DFT results

| compound | space group | method | net magnetic moment [μB/formula unit] |
|---|---|---|---|
| NaInNpCl6 | P-31c | r2SCAN+U | 3.00 |